According to r²SCAN, trigonal Hg3 Mg1 Se3 Te1 in P3m1 has a volume of the unit cell of 242.1 Å³ and a number of formula units Z of 1.

According to r²SCAN, Sr4SiI3Br in C2/m has a volume of the unit cell of 1478 Å³ and a number of atoms in the cell of 36.

At the GGA-PBEsol level, V2In in I4/mmm shows a volume of the unit cell of 93.24 Å³ and a number of atoms in the cell of 6.

According to PET-MAD-S 1.6 (machine-learned potential), tetragonal Pd7 V1 in I4/mmm has a volume of the unit cell of 234.2 Å³ and a number of atoms in the cell of 16.

According to r²SCAN, rhombohedral Fe3 Ni1 Y6 in R-3m has a volume of the unit cell (hexagonal axes) of 1529 Å³ and a number of atoms in the cell of 60.

At the GGA-PBEsol level, Ti5TaC6 in C2/m shows a volume of the unit cell of 242.8 Å³, a number of atoms in the cell of 24 and a volume per atom of 10.12 Å³.

At the PET-OMat-S (machine-learned potential) level, VGeO4 in Pmmm shows a volume of the unit cell (Z = 2) of 120.5 Å³.

According to r²SCAN, monoclinic Ge1 Hf1 O4 in Cm has a volume of the unit cell (Z = 4) of 304.7 Å³.

At the r²SCAN level, orthorhombic B1 F4 In1 in Pnma shows a volume of the unit cell (24 atoms) of 369.6 Å³ and a volume per atom of 15.40 Å³.

According to r2SCAN+rVV10, orthorhombic Hf1 Se4 Ta2 in Pnnm has a volume of the unit cell (Z = 2) of 281.0 Å³ and a volume per atom of 20.07 Å³.

According to r²SCAN, L21 Ni$_{2}$NbAl has a volume of the unit cell of 210.4 Å³ and a number of atoms in the cell of 16.

At the optB86b-vdW level, tetragonal Cu4 Si1 in I4/m shows a volume of the unit cell (Z = 2) of 118.0 Å³.